First-principles data

AgAu5 (space group P4/mmm) / r²SCAN / convex hull distance ΔE_hull: 15 meV atom⁻¹ / crystal binding energy relative to isolated atoms: 3.36 eV atom⁻¹ / DOS at the Fermi level: 0.27 per eV per atom / Sommerfeld parameter γ from the bare DOS at E_F: 3.78 mJ/(mol K²) / density: 17.29 g/cm3 / formation energy per atom including spin-orbit coupling: -0.024 eV atom⁻¹
MgZn2-type Na2Ba / r²SCAN / convex hull distance ΔE_hull: 0.0 meV atom⁻¹ / crystal binding energy relative to isolated atoms: 1.42 eV atom⁻¹ / DOS at the Fermi level: 0.70 per eV per atom / Sommerfeld parameter γ from the bare DOS at E_F: 4.92 mJ/(mol K²) / density: 2.15 g/cm3
Cr5GeB2 (space group I4/mcm, tetragonal) / r²SCAN / convex hull distance ΔE_hull: 39 meV atom⁻¹ / crystal binding energy relative to isolated atoms: 4.39 eV atom⁻¹ / DOS at the Fermi level: 0.28 per eV per atom / Sommerfeld parameter γ from the bare DOS at E_F: 5.20 mJ/(mol K²) / density: 6.72 g/cm3
Y6PTe5 (space group C2/m) / r²SCAN+rVV10 / convex hull distance ΔE_hull: 0.0 meV atom⁻¹ / crystal binding energy relative to isolated atoms: 5.18 eV atom⁻¹ / DOS at the Fermi level: 0.48 per eV per atom / Sommerfeld parameter γ from the bare DOS at E_F: 13.7 mJ/(mol K²) / density: 5.93 g/cm3 / formation energy per atom including spin-orbit coupling: -1.659 eV atom⁻¹
UV2Al20 (space group Fd-3m) / r²SCAN / convex hull distance ΔE_hull: 0.0 meV atom⁻¹ / crystal binding energy relative to isolated atoms: 3.98 eV atom⁻¹ / DOS at the Fermi level: 0.39 per eV per atom / Sommerfeld parameter γ from the bare DOS at E_F: 21.2 mJ/(mol K²) / density: 3.94 g/cm3 / formation energy per atom including spin-orbit coupling: -0.213 eV atom⁻¹
Ti4Nb2Ga3C3 (space group C2/c, monoclinic) / r²SCAN / convex hull distance ΔE_hull: 2 meV atom⁻¹ / crystal binding energy relative to isolated atoms: 6.04 eV atom⁻¹ / DOS at the Fermi level: 0.38 per eV per atom / Sommerfeld parameter γ from the bare DOS at E_F: 10.8 mJ/(mol K²) / density: 6.23 g/cm3
Mg14ZrCu (space group Amm2, orthorhombic) / r²SCAN / convex hull distance ΔE_hull: 63 meV atom⁻¹ / crystal binding energy relative to isolated atoms: 2.06 eV atom⁻¹ / DOS at the Fermi level: 0.40 per eV per atom / Sommerfeld parameter γ from the bare DOS at E_F: 15.0 mJ/(mol K²) / density: 2.39 g/cm3
La3Ag9Zn2 (space group Immm) / r²SCAN / convex hull distance ΔE_hull: 49 meV atom⁻¹ / crystal binding energy relative to isolated atoms: 3.12 eV atom⁻¹ / DOS at the Fermi level: 0.54 per eV per atom / Sommerfeld parameter γ from the bare DOS at E_F: 17.9 mJ/(mol K²) / density: 8.32 g/cm3
Ca2LaCu9 (space group R-3m, rhombohedral) / r²SCAN / convex hull distance ΔE_hull: 17 meV atom⁻¹ / crystal binding energy relative to isolated atoms: 3.71 eV atom⁻¹ / DOS at the Fermi level: 0.51 per eV per atom / Sommerfeld parameter γ from the bare DOS at E_F: 14.5 mJ/(mol K²) / density: 6.74 g/cm3
Y6P2TeS3 (space group C2/m, monoclinic) / r²SCAN / convex hull distance ΔE_hull: 49 meV atom⁻¹ / crystal binding energy relative to isolated atoms: 5.59 eV atom⁻¹ / DOS at the Fermi level: 0.31 per eV per atom / Sommerfeld parameter γ from the bare DOS at E_F: 8.9 mJ/(mol K²) / density: 4.90 g/cm3 / formation energy per atom including spin-orbit coupling: -2.033 eV atom⁻¹
Y2Rh3IrSi4 (space group P-4m2, tetragonal) / r²SCAN / convex hull distance ΔE_hull: 0.0 meV atom⁻¹ / crystal binding energy relative to isolated atoms: 6.23 eV atom⁻¹ / DOS at the Fermi level: 0.39 per eV per atom / Sommerfeld parameter γ from the bare DOS at E_F: 9.3 mJ/(mol K²) / density: 8.07 g/cm3 / formation energy per atom including spin-orbit coupling: -1.187 eV atom⁻¹
Zr4IrSi (space group P4/mcc) / r²SCAN / convex hull distance ΔE_hull: 76 meV atom⁻¹ / crystal binding energy relative to isolated atoms: 6.48 eV atom⁻¹ / DOS at the Fermi level: 1.07 per eV per atom / Sommerfeld parameter γ from the bare DOS at E_F: 15.18 mJ/(mol K²) / density: 8.14 g/cm3 / formation energy per atom including spin-orbit coupling: -0.727 eV atom⁻¹